(11-21)-oriented BHf5Ir3 surface in P6_3/mcm by DFT (PBEsol) -> surface energy γ 2.07 J/m²
Sn3Ta13 in Pmmm by r2SCAN meta-GGA -> net spin moment 0.00 μB per atom
B2NP in P-4m2, P = 4 GPa by vdW-DF3-opt2 -> lowest q = 0 optical phonon frequency ν_opt (minus sign if imaginary) 408.3 cm^-1
La3UO6Cl3 in P63/m by r2SCAN meta-GGA -> average atomic basin volume of lanthanum from Bader analysis 18.3 Å3, average atomic basin volume of uranium from Bader analysis 14.1 Å3, average atomic basin volume of oxygen from Bader analysis 12.4 Å3, average atomic basin volume of chlorine from Bader analysis 26.5 Å3
Cu3N8S6Zr8 in R-3m by r2SCAN meta-GGA -> ρ 5.52 g/cm³, decomposition energy ΔEd (compound minus competing phases) 39 meV/atom, cohesion energy 6.13 eV atom⁻¹, DOS at EF 0.25 per eV per atom
Y2CS in R3m, -0.75% biaxial strain in the (11-20) plane by r2SCAN meta-GGA -> perpendicular strain ε⊥ along the (11-20) normal 0.428 %
La7LiNi8O32 in P1 by r2SCAN+U -> ρ 5.22 g/cm³, decomposition energy ΔEd (compound minus competing phases) 216 meV/atom
Cu2KNbSe4 in Ama2 by AMSET without the carriers' screening of phonons (r2SCAN's bands fitted to HSE06's, with spin-orbit coupling) -> electron mobility at 600 K (AMSET) 1 cm²/Vs, maximum n-type power factor at 600 K (AMSET) 2.7 μW/(cm K²), AMSET-predicted Seebeck coefficient α at 600 K for 10¹⁹ cm⁻³ electron doping -533 μV K⁻¹, maximum n-type thermoelectric figure of merit at 600 K for an assumed κL 0.15, AMSET-calculated n-type mobility at 600 K along the axis with the second-highest mobility 1 cm²/Vs, intrinsic electron–polar-phonon scattering rate at 600 K 771.5 per ps
O9P3Tl in Cc by r2SCAN with spin–orbit coupling -> spin-orbit-induced spin splitting in the valence band 0.00 meV, energy separation of the spin-split conduction bands 0.00 meV
ZnMn4Se2Te3 in I-4m2 by MACE-MPA-0 (machine-learned potential) (remark: without LO-TO splitting) -> highest phonon wavenumber at q = 0 (without LO–TO splitting) 197 cm^-1
B2 HfRu in Pm-3m, (211) surface by r2SCAN+rVV10 -> surface energy γ 3.06 J/m²
HfPdRhSn in F-43m by r2SCAN meta-GGA -> number of electrons in occupied 5s states per Sn atom 1.3, Sn 5s-band center vs. EF (occupied states) -8.74 eV, number of electrons in occupied 5p states per Sn atom 2.9, Sn 5p-band center vs. EF (occupied states) -3.97 eV